Calculated properties

With DFT (r2SCAN), we obtain for Ca2Cu4Sn3Ge (P-4m2) a reflectivity at 450 nm of 41 %, a reflectivity at 550 nm of 44 %, a reflectivity at 633 nm of 64 % and a reflectivity at 650 nm of 67 %. With DFT (r2SCAN), we obtain for tetragonal GaMgSc2N (P4/mmm) a reflectivity at 450 nm of 47 %, a reflectivity at 550 nm of 46 %, a reflectivity at 633 nm of 43 % and a reflectivity at 650 nm of 43 %. Calculations on Sc4MgAl3 (P4/mmm) with DFT (r2SCAN) yield a reflectivity at 450 nm of 55 %, a reflectivity at 550 nm of 60 %, a reflectivity at 633 nm of 60 % and a reflectivity at 650 nm of 60 %. With DFT (r2SCAN), we obtain for orthorhombic PdRh6Mo5 (Immm) a reflectivity at 450 nm of 68 %, a reflectivity at 550 nm of 69 %, a reflectivity at 633 nm of 70 % and a reflectivity at 650 nm of 70 %. With DFT (r2SCAN), we obtain for trigonal Ti10BSb6 (P-31m) a reflectivity at 450 nm of 43 %, a reflectivity at 550 nm of 50 %, a reflectivity at 633 nm of 49 % and a reflectivity at 650 nm of 49 %. Calculations on monoclinic Au6Ag3Pd2 (C2/m) with DFT (r2SCAN) yield a reflectivity at 450 nm of 50 %, a reflectivity at 550 nm of 57 %, a reflectivity at 633 nm of 64 % and a reflectivity at 650 nm of 66 %. With DFT (r2SCAN), we obtain for rhombohedral Zr4Hf3ScN8 (R-3m) a reflectivity at 450 nm of 76 %, a reflectivity at 550 nm of 90 %, a reflectivity at 633 nm of 93 % and a reflectivity at 650 nm of 93 %. Calculations on YPd3Pt2 (R-3m) with DFT (r2SCAN) yield a reflectivity at 450 nm of 40 %, a reflectivity at 550 nm of 50 %, a reflectivity at 633 nm of 59 % and a reflectivity at 650 nm of 60 %. With DFT (r2SCAN), we obtain for tetragonal InTaZr2 (P4/mmm) a reflectivity at 450 nm of 53 %, a reflectivity at 550 nm of 47 %, a reflectivity at 633 nm of 48 % and a reflectivity at 650 nm of 48 %. With DFT (r2SCAN), we obtain for monoclinic Ga2Zn2Sr3 (C2/m) a reflectivity at 450 nm of 43 %, a reflectivity at 550 nm of 51 %, a reflectivity at 633 nm of 53 % and a reflectivity at 650 nm of 53 %. Calculations on monoclinic AlGa5Zn6 (C2/m) with DFT (r2SCAN) yield a reflectivity at 450 nm of 85 %, a reflectivity at 550 nm of 80 %, a reflectivity at 633 nm of 79 % and a reflectivity at 650 nm of 79 %. Calculations on Ir2ZnIn2 (C2/c) with DFT (r2SCAN) yield a reflectivity at 450 nm of 44 %, a reflectivity at 550 nm of 50 %, a reflectivity at 633 nm of 53 % and a reflectivity at 650 nm of 54 %. With DFT (r2SCAN), we obtain for tetragonal FeNbGe (P4/nmm) a reflectivity at 450 nm of 50 %, a reflectivity at 550 nm of 55 %, a reflectivity at 633 nm of 55 % and a reflectivity at 650 nm of 55 %. Calculations on tetragonal Mg4BaSi3 (P4/mmm) with DFT (r2SCAN) yield a reflectivity at 450 nm of 52 %, a reflectivity at 550 nm of 50 %, a reflectivity at 633 nm of 48 % and a reflectivity at 650 nm of 48 %. With DFT (r2SCAN), we obtain for tetragonal Ir8Mg (I4/mmm) a reflectivity at 450 nm of 67 %, a reflectivity at 550 nm of 70 %, a reflectivity at 633 nm of 72 % and a reflectivity at 650 nm of 72 %. Calculations on hexagonal In3Ag2NiMg3 (P-62m) with DFT (r2SCAN) yield a reflectivity at 450 nm of 74 %, a reflectivity at 550 nm of 70 %, a reflectivity at 633 nm of 66 % and a reflectivity at 650 nm of 65 %.